Simulation summary

Calculations on LaNiIr2 (R-3m) with r²SCAN yield a density of electronic states at εF of 0.65 per eV per atom.
Calculations on a F atom occupying an O lattice site in triclinic ScAu3O6 (P-1) (site 2i at 0.24 0.69 0.15) with r2SCAN with HSE06 band edges (remark: further charges may be stable) yield a no. of unpaired e⁻ (charge +1) of 0.00 and a no. of unpaired e⁻ (charge 0) of 1.
With r²SCAN, we obtain for tetragonal Zn9Pt2Sr (I41/amd) a K0 of 97 GPa.
With r²SCAN, we obtain for tetragonal FeLaGe (P4/nmm) a paramagnetic Curie temperature θp of -0.89 K.
Calculations on I23 Bi12SiO20(100) on I4/mmm Ba2PbO4(001) with r2SCAN+rVV10 with HSE06 band edges yield a valence band offset (Bi12SiO20 relative to Ba2PbO4) of 0.0186 eV and a conduction band offset (Bi12SiO20 relative to Ba2PbO4) of 0.979 eV.
With r²SCAN, we obtain for triclinic Tc2VSe4 (P1) a V 3d partial density of states at the Fermi level per eV per V atom of 0.33, a Tc 4d partial density of states at the Fermi level per eV per Tc atom of 0.047 and a Se 4p partial density of states at the Fermi level per eV per Se atom of 0.031.
With PET-MAD-S 1.6 (machine-learned potential), we obtain for tetragonal Ga2In (I4/mmm) (+1% uniaxial strain along [100]) a volume per atom of 20.7 Å³/atom.
With r²SCAN, we obtain for rhombohedral Bi2Ni3S2 (R-3m) an Im ε_inter at ħω = 3 eV of 13 and an Im ε_inter at ħω = 5 eV of 6.2.
Calculations on orthorhombic MoScMgO4 (Imma) with r2SCAN+U yield a vibrational free energy at 50 K of 70 meV per atom, a vibrational free energy at 100 K of 69 meV per atom, a vibrational free energy at 200 K of 62 meV per atom, a vibrational free energy at 298 K of 49 meV per atom, a vibrational free energy at 600 K of -27 meV per atom and a vibrational free energy at 1000 K of -184 meV per atom.
With r²SCAN, we obtain for the B2 RhTi (111) surface (terminated by half a plane of Ti, with Rh beneath) a work function of 3.61 eV.
Calculations on InGa2Al (Pmmm) with r²SCAN yield a Ga 4p electron count per atom (filled states) of 1.9, an occupied Ga 4p band centre relative to EF of -3.89 eV, an Al 3p electron count per atom (filled states) of 1.9 and an occupied Al 3p band centre relative to EF of -4.96 eV.
With r2SCAN+rVV10, we obtain for triclinic C6H8Na2O11S2 (P-1) an energy above the hull (EAH) of 132 meV per atom, a cohesive energy of 4.63 eV atom⁻¹ and a density of 2.18 g/cm3.
With r2SCAN+rVV10, we obtain for monoclinic Bi2MoO10Te2 (C2/c) an in-plane me* of 1.3 m_e, a me* (DOS) of 3.0 m_e, an effective DOS Nc (T = 300 K) of 1.3e+20 per cm³, a gap to the next-higher conduction band of 0.15 eV, an effective hole mass of 2.2 m_e and an in-plane mh* of 2.5 m_e.
With r2SCAN+U, we obtain for Ba2WF8 (C2/m) a saturation magnetization of 0.12 T.
Calculations on orthorhombic CaHOF (Pmn21) with r²SCAN yield a volume per atom of 12.1 Å³/atom.
With r²SCAN, we obtain for rhombohedral GaTi2C (R-3m) a volume per atom of 13.6 Å³/atom.